Formula & Space group & Method & Remark & Total spin moment per formula unit [μB] \\
\hline
FeCo2Al8 & Immm & GGA-PBEsol & not the ground state & 0.90 \\
Ta₂MnFe₃ & P6₃/mmc, hexagonal & r²SCAN & - & 2.07 \\
MoBr₂Cl & Fddd, orthorhombic & r2SCAN+U+rVV10 & - & 0.00 \\
Li₂UP₂ & P-3m1, trigonal & r2SCAN+rVV10 & the magnetic order is undecided & 2.0 \\
BaAg₂SiO₄ & I222, orthorhombic & r2SCANh & - & 0.00 \\
LiUTiS₄ & Imma, orthorhombic & r²SCAN & - & 3.00 \\
MnSb2F12 & P-1 & rVV10 & other calculations of this phase find no net moment & 5.00 \\
Cr₂Mn₃ & I4/mmm, tetragonal & r2SCAN+rVV10 & the magnetic order is undecided & 4.31 \\